Simulation summary

compound & symmetry & method & result \\
\hline
niobium trisulfide-I & P-1 & r2SCAN+rVV10 & vibrational free energy (50 K) 50 meV/atom; vibrational free energy (100 K) 48 meV/atom; vibrational free energy (200 K) 36 meV/atom; vibrational free energy (298 K) 16 meV/atom; vibrational free energy (600 K) -86 meV/atom; vibrational free energy (1000 K) -279 meV/atom \\
tetragonal B2Fe5MnW2 & P4/mbm & r2SCAN meta-GGA & electrons per atom (filled shells, B 2p) 2.8; band centre from the Fermi level (filled shells, B 2p) -4.69 eV \\
monoclinic ordered Mg1.5Zn2.5Ga & C2/c & r2SCAN meta-GGA & interband ε2 (3 eV) 8.8; interband ε2 (5 eV) 1.7 \\
orthorhombic AlCr5Nb6 & Immm & r2SCAN meta-GGA & elastic constant (C44) 44.4 GPa; elastic constant (C55) 87.3 GPa \\